{"formula": "monoclinic Li2Na2Se4Zr", "sg": "C2/m", "xc": "HSE06", "computed Eg (direct) [eV]": 1.66, "computed band gap with SOC [eV]": 1.54}
{"formula": "orthorhombic Ag2Mg10Sr", "sg": "Fmmm", "xc": "r²SCAN", "ε2 at 0.5 eV excluding the intraband (Drude) term": 142, "ε2 at 0.75 eV excluding the intraband (Drude) term": 61, "ε2 at 1 eV excluding the intraband (Drude) term": 35, "ε2 at 1.25 eV excluding the intraband (Drude) term": 27, "ε2 at 1.5 eV excluding the intraband (Drude) term": 22, "ε2 at 2 eV excluding the intraband (Drude) term": 13}
{"formula": "CsRbMgH4", "sg": "Cmcm", "xc": "PBEsol", "computed energy gap [eV]": 2.90}
{"formula": "largely disordered Zr3Ir/a-Al2O3 interface, with 4.5 interfacial O atoms per nm²", "xc": "r2SCAN with HSE06 band edges", "remark": "a learned potential made the glass; doubtful", "p-type SBH [eV]": 4.962}
{"formula": "monoclinic Al4Se7Sn", "sg": "Pc", "case": "Mg on the Al site, site at 0.5 0.07 0.0, multiplicity 2, Wyckoff letter a", "xc": "HSE06", "E(+/0) - E_VBM [eV]": 0.54, "E_CBM - E(+/0) [eV]": 2.67, "E(0/−) - E_VBM [eV]": 0.61, "E_CBM - E(0/−) [eV]": 2.60}
{"formula": "monoclinic CaHfO8P2", "sg": "C2/m", "xc": "r²SCAN", "electronic dielectric constant": 2.90, "real part of the refractive index": 1.70, "linear birefringence": 0.028, "sub-gap reflectivity R": 0.067, "high-frequency polarizability α∞ [Å³ per formula unit]": 14.5, "largest ωLO among the polar modes [1/cm]": 1232}
{"formula": "hexagonal TeTi", "sg": "P-6m2", "xc": "r²SCAN", "worst-axis resistivity scaling figure of merit ρ0 × λ [×10⁻¹⁶ Ω m²]": 104}
{"formula": "tetragonal NbNiO6Sr2", "sg": "I4/m", "xc": "r2SCAN+U", "principal component of the electric field gradient at the strontium site [×10²¹ V/m²]": -1.66, "EFG asymmetry parameter η at the Sr site": 0.00, "abs(CQ) for Sr [MHz]": 12.2, "frequency of the uppermost Sr NQR line [MHz]": 2.04, "principal component of the electric field gradient at the nickel site [×10²¹ V/m²]": -4.51, "EFG asymmetry parameter η at the Ni site": 0.00}
{"formula": "orthorhombic LiScTe2", "sg": "Pnnm", "xc": "r²SCAN", "crystallographic density Dx [g/cc]": 4.963, "average nearest-neighbor distance [Å]": 2.917}
{"formula": "Ca2CuAl", "sg": "R3m", "xc": "r2SCAN+rVV10", "modulus of rigidity [GPa]": 11.4, "modulus of elasticity in tension [GPa]": 29.9, "transverse contraction ratio": 0.31, "crystallographic density Dx [g/cc]": 2.48, "bulk modulus B [GPa]": 24.0, "universal elastic anisotropy index": 1.4}
{"formula": "Al2O3", "sg": "Cmc21", "xc": "HSE06", "net magnetization [μB per atom]": 0.00}
{"formula": "tetragonal ZrAl3 (001)/rhombohedral NaHoS2 (10-14) contact", "xc": "r2SCAN+rVV10 with HSE06 band edges", "remark": "this method failed a lab check: a barrier's change between two metals on one substrate; 4f levels left out", "n-type SBH [eV]": 0.998, "p-type SBH [eV]": 2.11}
{"formula": "TaRu", "sg": "Pmmn", "case": "on the lattice of MoRu", "xc": "r²SCAN", "computed energy gap [eV]": 0.00}
{"formula": "tetragonal Hf2MnPd", "sg": "P4/mmm", "xc": "r²SCAN", "unscreened Drude ħω_p [eV]": 4.74, "minimum unscreened plasma energy over polarizations [eV]": 4.46, "energy of the lowest plasmon mode [eV]": 13.51, "solar absorptance of an opaque sample [%]": 45, "T_lum (film thickness 10 nm) [%]": 23, "width of the hyperbolic frequency range [eV]": 0.00}
{"formula": "monoclinic As2Ga2Sr", "sg": "P2/m", "case": "neutral vacant Ga site, Wyck. 2n, frac. coords [0.39, 0.5, 0.72], μ at the Ga-rich limit", "xc": "r²SCAN", "formation energy before geometry optimization [eV]": 2.55}
{"formula": "orthorhombic O4PtZn2", "sg": "Imma", "case": "temperature: 300", "xc": "r²SCAN", "lattice contribution to the thermal conductivity at 300 K, maximized over direction (Boltzmann equation, r2SCAN functional) [W/m-K]": 27.95, "average LTC at 300 K excluding isotope scattering, from r2SCAN Boltzmann transport calculations [W/m-K]": 20.62, "τ_4ph⁻¹/τ_tot⁻¹ for heat-carrying modes (r2SCAN-BTE, T = 300 K) [%]": 7.0, "r2SCAN BTE mean free path Λ50 at 50% thermal conductivity accumulation at 300 K [nm]": 159.8, "BTE-calculated LTC along the a axis at 300 K using r2SCAN [W/m-K]": 15.22, "κL along b at 300 K (r2SCAN, phonon BTE) [W/m-K]": 27.95}
{"formula": "tetragonal Co2FeRh", "sg": "I-4m2", "case": "Ni on the Rh site, 1 out of 8", "xc": "r²SCAN", "ΔE_sub [eV]": 0.02}
{"formula": "triclinic S3SeSn2", "sg": "P-1", "xc": "HSE06+D3(BJ)", "computed energy gap [eV]": 1.44}
{"formula": "monoclinic Mg3Sn2Sr", "sg": "C2/m", "xc": "r²SCAN", "ε2 at 3 eV excluding the intraband (Drude) term": 19, "ε2 at 5 eV excluding the intraband (Drude) term": 3.6}
{"formula": "trigonal Gd2I2Sn", "sg": "P-3m1", "case": "evaluated at temperature T = 300 K", "xc": "r2SCAN+rVV10", "κL along a [W/m-K]": 5.0, "b-direction phonon thermal conductivity kph [W/m-K]": 5.0, "c-axis phonon thermal conductivity kph [W/m-K]": 0.69}
{"formula": "trigonal InPd2S3", "sg": "P-3m1", "xc": "r²SCAN", "average interband contribution to Im(ε) in the 800–2500 nm range": 26}
{"formula": "IO2F", "sg": "Cc", "xc": "DD-RSH-CAM", "computed energy gap [eV]": 4.69}
{"formula": "orthorhombic Bi3CsS5", "sg": "Pnma", "xc": "r2SCAN+rVV10", "E_hull [meV atom⁻¹]": 0.0, "cohesive energy Ec [eV per atom]": 3.34, "crystallographic density Dx [g/cc]": 5.88, "energy of formation including the spin-orbit interaction [eV per atom]": -0.585}
{"formula": "orthorhombic Al4CO4", "sg": "Cmc21", "xc": "r²SCAN", "remark": "signs depend on the cell's orientation", "lattice contribution to the linear electro-optic coefficient r33 [pm/V]": -0.09, "lattice contribution to the linear electro-optic coefficient r23 [pm/V]": -0.36}